hybrid DFT (HSE06) gives the Ti-Nb-Cu-Al compound TiNbCuAl<sub>3</sub> (R3m, no. 160) a unit-cell volume (hexagonal axes) of 271.0 Å³, a number of atoms in the cell of 18 and a volume per atom of 15.05 Å³.
DFT (r2SCAN) gives the yttrium gallium nitride YGaN<sub>2</sub> (P3m1, no. 156) a unit-cell volume of 59.38 Å³ and a number of atoms in the cell of 4.
r²SCAN+rVV10 predicts that the lanthanum platinum hydride LaPtH<sub>4</sub> (Immm, no. 71) has a unit-cell volume of 136.1 Å³ and a number of formula units Z of 2.
r²SCAN+rVV10 predicts that 1T'-molybdenum ditelluride has a unit-cell volume (12 atoms) of 313.6 Å³.
r²SCAN+D3(BJ)-ATM gives ilmenite-type MgGeO3 (R-3) a unit-cell volume (hexagonal axes) of 288.9 Å³, a number of formula units Z of 6 and a volume per atom of 9.631 Å³.
r²SCAN+rVV10 gives NaYIn2Br6 (R3) a unit-cell volume (hexagonal axes, 30 atoms) of 995.1 Å³.
DFT (r2SCAN) gives the Mg-Ga-Sn compound Mg<sub>8</sub>Ga<sub>3</sub>Sn<sub>2</sub> (Cmmm, no. 65) a unit-cell volume (26 atoms) of 597.0 Å³.
DFT (r2SCAN) gives KNa5As2 (Immm) a unit-cell volume of 495.2 Å³ and a number of formula units Z of 2.
AM05 gives lanthanum scandate (LaScO<sub>3</sub>) (P3m1, no. 156) a unit-cell volume (5 atoms) of 68.53 Å³.
DFT (r2SCAN) predicts that the nickel molybdenum nitride NiMoN<sub>2</sub> (P6<sub>3</sub>/mmc, no. 194) has a unit-cell volume of 75.28 Å³, a number of atoms in the cell of 8 and a volume per atom of 9.410 Å³.
MACE-MPA-0 (machine-learned potential) predicts that the potassium lanthanum hafnium oxide KLaHf<sub>2</sub>O<sub>6</sub> (Amm2, no. 38) has a unit-cell volume (Z = 2) of 282.2 Å³.
r²SCAN+rVV10 gives In<sub>5</sub>AsP<sub>4</sub> (P-4m2, no. 115) a unit-cell volume of 2079 Å³ and a number of formula units Z of 8.
DFT (r2SCAN) predicts that the vanadium manganese arsenide VMnAs (Amm2, no. 38) has a unit-cell volume of 253.1 Å³, a number of atoms in the cell of 18 and a volume per atom of 14.06 Å³.
MACE-MPA-0 (machine-learned potential) gives Pd<sub>2</sub>Ca<sub>2</sub>TeSeO<sub>12</sub> (C2, no. 5) a unit-cell volume of 473.9 Å³ and a number of atoms in the cell of 36.
r²SCAN+U predicts that Fe3MoO6 (Pna21) has a unit-cell volume (Z = 4) of 447.2 Å³.
DFT (PBEsol) predicts that the titanium vanadium germanide TiVGe (I4/mmm, no. 139) has a unit-cell volume of 175.8 Å³ and a number of formula units Z of 4.